Computed values

r2SCAN gives monoclinic Cu2 Ge1 Hg1 S2 Se2 in C2, no. 5 a unit cell volume (Z = 2) of 343.8 Å³.
r2SCAN gives triclinic B1 Ga2 in P-1, no. 2 a cell volume of 1156 Å³, a number of atoms in the cell of 72 and a volume per atom of 16.06 Å³.
LDA gives cubic SrF<sub>2</sub> in Fm-3m, no. 225 a unit-cell volume of 182.2 Å³, a number of atoms in the cell of 12 and a volume per atom of 15.18 Å³.
r2SCAN gives tetragonal Be1 Mg1 P4 Sn2 in I-4, no. 82 a unit cell volume of 357.0 Å³, a number of formula units Z of 2 and a volume per atom of 22.31 Å³.
r²SCANh predicts that rock-salt AgBr has a unit-cell volume (8 atoms) of 194.2 Å³.
r2SCAN predicts that hexagonal Al1 Ga1 Zn2 Zr2 in P-6m2, no. 187 has a volume of the conventional unit cell (6 atoms) of 103.4 Å³.
MACE-MPA-0 (machine-learned potential) predicts that hexagonal I1 La5 Sn3 in P6<sub>3</sub>/mcm, no. 193 has a unit cell volume (Z = 2) of 594.7 Å³.
RPBE gives hexagonal Bi1 Br3 Cu1 Rb4 in P-6m2, no. 187 a volume of the conventional unit cell (9 atoms) of 462.8 Å³ and a volume per atom of 51.42 Å³.